Sr2Cu4GaGe3 [P-4m2] was studied in r²SCAN, where its unit-cell volume equals 183.6 Å³, its number of formula units Z equals 1 and its volume per atom equals 18.36 Å³.
Within r2SCAN+rVV10, K2MoO4 [C2/m] is found to have a unit-cell volume of 492.2 Å³ and a number of formula units Z of 4.